DFT results

Compound	Space group	Case	Functional	Remark	Result	observed
Cu2CoS3	Pmmn	+0.5% axial strain in the [001] direction	PBEsol+DMFT	-	γ_el 7.116 mJ/(mol K²)	-
MgTiIrZn	F-43m	-	PBEsol+DMFT	-	γ_el 8.100 mJ/(mol K²)	-
CoAuO2	P63/mmc	-	r2SCAN+U	-	vib. entropy (50 K) 6.0 J/(mol K); vib. entropy (100 K) 20.4 J/(mol K); vib. entropy (200 K) 49.2 J/(mol K); vib. entropy (298 K) 74.8 J/(mol K); vib. entropy (600 K) 133.2 J/(mol K); vib. entropy (1000 K) 181.6 J/(mol K)	-
Mn6Ga3C2N	C2/m	-	r²SCAN	-	ΔE_hull 66 meV atom⁻¹; cohesive energy 4.20 eV/atom; electronic density of states at the Fermi level N(E_F) 0.36 per eV per atom; γ_band 10.2 mJ/(mol K²); theoretical density 6.84 g cm⁻³	-
BaCuSi2O6	I41/acd	-	r²SCAN	-	vib. entropy (50 K) 20 J/(mol K); vib. entropy (100 K) 58 J/(mol K); vib. entropy (200 K) 131 J/(mol K); vib. entropy (298 K) 192 J/(mol K); vib. entropy (600 K) 330 J/(mol K); vib. entropy (1000 K) 448 J/(mol K)	-
Mg4Ag4Zn3	I4/mmm	-	r²SCAN	-	ΔE_hull 57 meV atom⁻¹; cohesive energy 2.19 eV/atom; electronic density of states at the Fermi level N(E_F) 0.27 per eV per atom; γ_band 7.0 mJ/(mol K²); theoretical density 6.39 g cm⁻³	-
Pt4Ge	I4/mmm	-	PET-MAD, harmonic, at constant volume, on a structure that the potential relaxed and DFT didn't	-	harmonic heat capacity at 298 K by a learned potential 120.0 J/(mol K)	-
MoAl5	P6_322	-	PBEsol+DMFT	-	γ_el 2.610 mJ/(mol K²)	-
Zr4Co3Al16	P4/mmm	-	r²SCAN	-	ΔE_hull 49 meV atom⁻¹; cohesive energy 4.57 eV/atom; electronic density of states at the Fermi level N(E_F) 0.34 per eV per atom; γ_band 18.4 mJ/(mol K²); theoretical density 4.37 g cm⁻³	-
Nb10Si6C	P-31m	-	r²SCAN	-	specific heat (300 K) 0.339 J/g·K; electronic heat capacity 5 J/(mol K)	-
YNi2Sn2	C2/m	-	r²SCAN	-	ΔE_hull 43 meV atom⁻¹; cohesive energy 4.46 eV/atom; electronic density of states at the Fermi level N(E_F) 0.64 per eV per atom; γ_band 7.60 mJ/(mol K²); theoretical density 7.59 g cm⁻³; DFT+SOC formation energy -0.473 eV/atom	-
Ba3Ru2O7	I4/mmm	-	r2SCAN, harmonic	-	ratio of upper to lower edge energy of the lowest-energy phonon gap with the r2SCAN meta-GGA (taken as 1 if gapless) 1.03; r2SCAN-calculated energy of zero-point motion 49.9 meV atom⁻¹; r2SCAN vibrational entropy at 298 K 295 J/(mol K)	-
YCrRh4Ga2	P4/mmm	-	r²SCAN	-	ΔE_hull 28 meV atom⁻¹; cohesive energy 5.05 eV/atom; electronic density of states at the Fermi level N(E_F) 0.28 per eV per atom; γ_band 5.28 mJ/(mol K²); theoretical density 9.56 g cm⁻³	-
Nb3S3SeTe2	Cm	-	PBEsol+DMFT	-	γ_el 22.509 mJ/(mol K²)	-
CoTaTe5	Cmcm	-	r2SCAN+rVV10	-	ΔE_hull 25 meV atom⁻¹; cohesive energy 3.95 eV/atom; electronic density of states at the Fermi level N(E_F) 0.40 per eV per atom; γ_band 6.58 mJ/(mol K²); theoretical density 8.01 g cm⁻³; DFT+SOC formation energy -0.255 eV/atom	-
CaCu2Si2	I4/mmm	-	r²SCAN	-	heat capacity C_v at 50 K 24.0 J/(mol K); heat capacity C_v at 100 K 64.0 J/(mol K); heat capacity C_v at 200 K 101.0 J/(mol K); heat capacity C_v at 298 K 113.0 J/(mol K); heat capacity C_v at 600 K 121.5 J/(mol K); heat capacity C_v at 1000 K 123.5 J/(mol K)	-
Hf2PdCu	P4/mmm	(110) facet, film thickness 6.9 Å	PBEsol+DMFT	-	γ_el 13.644 mJ/(mol K²)	-
Sc2ZrGa	P4/mmm	-	r²SCAN	-	ΔE_hull 89 meV atom⁻¹; cohesive energy 4.47 eV/atom; electronic density of states at the Fermi level N(E_F) 0.78 per eV per atom; γ_band 7.36 mJ/(mol K²); theoretical density 4.97 g cm⁻³	-
Ca2TiIr4Ge3	P-4m2	-	r²SCAN	-	ΔE_hull 8 meV atom⁻¹; cohesive energy 5.68 eV/atom; electronic density of states at the Fermi level N(E_F) 0.42 per eV per atom; γ_band 9.9 mJ/(mol K²); theoretical density 10.24 g cm⁻³; DFT+SOC formation energy -0.762 eV/atom	-
Mg4ZnGa2	Cmcm	-	r²SCAN	-	ΔE_hull 98 meV atom⁻¹; cohesive energy 2.06 eV/atom; electronic density of states at the Fermi level N(E_F) 0.31 per eV per atom; γ_band 5.11 mJ/(mol K²); theoretical density 3.66 g cm⁻³	-
CaO	P6_3/mmc	-	r²SCAN	-	vib. entropy (50 K) 1.4 J/(mol K); vib. entropy (100 K) 7.6 J/(mol K); vib. entropy (200 K) 24.8 J/(mol K); vib. entropy (298 K) 40.0 J/(mol K); vib. entropy (600 K) 71.6 J/(mol K); vib. entropy (1000 K) 96.2 J/(mol K)	CaO (Fm-3m): standard entropy 9.5 cal/(mol K) (298 K, heat capacity measurements)
VCr4Al	-	(101) film, about 8 Å thick	PBEsol+DMFT	-	γ_el 22.680 mJ/(mol K²)	-
La2Cd14Ga3	R-3m	element: La	a learned potential, harmonic, on a structure that the potential relaxed and DFT didn't	-	upper edge divided by lower edge of the lowest-frequency gap in the phonon spectrum computed with a machine-learning force field (1 without a gap) 1; zero-point vibrational energy (ZPVE) from a machine-learning interatomic potential 17.6 meV atom⁻¹; S_vib (298 K, MLIP) 899 J/(mol K); centroid of the La partial VDOS from a machine-learned force field (MLFF) 86 cm^-1; one-dimensional root-mean-square displacement of lanthanum at 298 K (MLIP) 0.102 Å	-
amorphous As39Se55S6	-	-	r2SCAN+rVV10	a learned potential made the glass	lattice vibrational entropy at 300 K 4.96 k_B per atom; zero-point energy per atom 27.1 meV atom⁻¹	-
Hf	P6/mmm	-	r²SCAN	-	superconducting gap Δ 0.018 meV; London penetration depth λ_L 65 nm; superconducting coherence length 3500 nm; phonon-enhanced Sommerfeld coefficient 2.0 mJ/(K² mol of formula units); N(E_F) for both spins 0.62 per eV per atom; plasma frequency ω_p 3.5 eV	Hf (α, A3, P63/mmc): Sommerfeld coefficient 2.21 mJ/(mol K²)
NiPt3	R-3m	-	PBEsol+DMFT	-	γ_el 25.720 mJ/(mol K²)	-
Au3Ga	I4/mcm	-	r²SCAN	-	ΔE_hull 59 meV atom⁻¹; cohesive energy 3.33 eV/atom; electronic density of states at the Fermi level N(E_F) 0.29 per eV per atom; γ_band 2.76 mJ/(mol K²); theoretical density 15.89 g cm⁻³; DFT+SOC formation energy -0.061 eV/atom	-
Au2F	C2	-	r²SCAN	-	ΔE_hull 34 meV atom⁻¹; cohesive energy 3.06 eV/atom; electronic density of states at the Fermi level N(E_F) 0.26 per eV per atom; γ_band 1.86 mJ/(mol K²); theoretical density 14.57 g cm⁻³; DFT+SOC formation energy -0.482 eV/atom	-
RhSiSe3Cl	C2/m	-	PET-MAD, harmonic, at constant volume, on a structure that the potential relaxed and DFT didn't	-	harmonic heat capacity at 298 K by a learned potential 135.6 J/(mol K)	-
AgInS2	P3m1	-	r2SCAN+rVV10	-	ΔE_hull 112 meV atom⁻¹; cohesive energy 3.43 eV/atom; electronic density of states at the Fermi level N(E_F) 0.14 per eV per atom; γ_band 1.28 mJ/(mol K²); theoretical density 4.87 g cm⁻³	AgInS2 (chalcopyrite, I-42d): density 4.97 g/cm³
CsCl-type LuZn	-	-	PBEsol	-	average linear thermal expansion coefficient at 300 K 11.86 10⁻⁶/K; average Grüneisen parameter at 300 K 1.311; isobaric heat capacity C_p at T = 300 K 50.56 J/(mol K); entropy at 298.15 K 88.66 J/(mol K)	-
TiAlCoCu2	Cmcm	-	PBEsol+DMFT	-	γ_el 11.330 mJ/(mol K²)	-